Simulation summary

Cu₆ZnSn (P2₁/m, no. 11) was studied in r2SCAN meta-GGA, where its mass density equals 9.06 g cm⁻³, its formation energy ΔEcp relative to the most competing phases equals 33 meV per atom, its E_coh equals 3.52 eV atom⁻¹ and its density of states at the Fermi level equals 0.29 per eV per atom.
Ti₉Ge₇ (I-42m, no. 121) was studied in r2SCAN meta-GGA, where its formation enthalpy equals -0.64 eV atom⁻¹.
Sr₂AgAl₃Ge₄ (P-4m2, no. 115) was studied in r2SCAN meta-GGA, where its unscreened Drude plasma energy equals 4.54 eV, its minimum Drude plasma frequency over polarization directions equals 1.45 eV, its lowest bulk plasmon energy equals 13.52 eV, its fraction of incident sunlight absorbed by an opaque specimen equals 43 %, its visible light transmission (VLT) through a 10 nm film equals 20 % and its spectral width of the indefinite-permittivity range equals 0.65 eV.
Ta₇Mo (Cmmm, no. 65) was studied in SevenNet-l3i5 (machine-learned potential) (remark: without LO-TO splitting), where its highest phonon wavenumber at q = 0 (without LO–TO splitting) equals 175 cm⁻¹.
CsAuMgTe₂ (Cmme, no. 67) (+3% equibiaxial strain in (010), other strain components zero) was studied in r2SCAN meta-GGA, where its calculated minimum vertical band gap equals 2.889 eV.
Within HSE06 hybrid DFT, β-tellurium(VI) oxide (-0.8% [0001] uniaxial strain) is found to have a calculated minimum vertical band gap of 2.991 eV.
NiIn₃ (Cmcm, no. 63) was studied in r2SCAN meta-GGA, where its rigidity modulus equals 28 GPa and its Young's modulus E equals 75 GPa.
BaZn(TeO₃)Cl₂ (Pnma, no. 62) was studied in r²SCAN shifted to the HSE06 gap, where its zero-frequency electronic refractive index equals 1.81, its electronic dielectric constant equals 3.29, its refractive index n (λ = 589 nm) equals 1.85, its optical anisotropy Δn in the long-wavelength limit equals 0.021, its birefringence Δn at 589 nm equals 0.025 and its Vd equals 35.
Cu3Ge (Pm-3m) was studied in DFT (PBEsol), where its formation enthalpy equals -0.02 eV atom⁻¹.
Rb₃NaU₃S₈ (R-3m, no. 166) was studied in r²SCAN+rVV10, where its EFG tensor eigenvalue Vzz for Rb equals -5.29 ×10²¹ V/m², its Rb quadrupolar asymmetry parameter ηQ equals 0.76, its modulus of the rubidium nuclear quadrupole coupling e²Qq/h equals 17.1 MHz, its frequency of the uppermost Rb NQR line equals 9.31 MHz, its EFG tensor eigenvalue Vzz for Na equals 0.43 ×10²¹ V/m² and its Na quadrupolar asymmetry parameter ηQ equals 0.00.
Within r2SCAN meta-GGA, Cu2ZnSiTe2Se2 (Fmm2) is found to have a 44 component of the elastic stiffness tensor in Voigt notation of 38.5 GPa, a 55 component of the elastic stiffness tensor in Voigt notation of 40.0 GPa and a 66 component of the elastic stiffness tensor in Voigt notation of 18.6 GPa.
Within r²SCAN+rVV10, FrLi₃Po₂ (C2/m, no. 12) is found to have a volume per atom of 32.5 Å³/atom.
Within r2SCAN meta-GGA, TiPt₂Al₂ (Pmmn, no. 59) is found to have a DOS at EF with SOC of 0.51 per eV per atom and a cohesive energy including spin-orbit coupling of 5.40 eV atom⁻¹.
Within HISS, Y₆NbO₁₂ (R-3, no. 148) is found to have a calculated VBM–CBM gap of 0.00 eV.
InGaAlSb₃ (Imm2, no. 44) (T = 600 K) was studied in r²SCAN+rVV10, where its lattice component of thermal conductivity (κl) equals 6.2 W/(m K), its lattice thermal conductivity without isotope scattering equals 6.2 W/(m K), its lattice thermal conductivity κL for 100 nm grains equals 3.1 W/(m K), its phononic thermal diffusivity equals 4.7 mm²/s, its volumetric heat capacity at constant volume equals 1.33 MJ/(m³ K) and its heat-capacity-weighted mean anharmonic linewidth relative to frequency (%) equals 1.5.
Within r2SCAN meta-GGA, La₃RuPd (P-1, no. 2) is found to have an average QTAIM atomic volume of La of 28.2 Å^3, an average QTAIM atomic volume of Ru of 28.1 Å^3 and an average QTAIM atomic volume of Pd of 30.4 Å^3.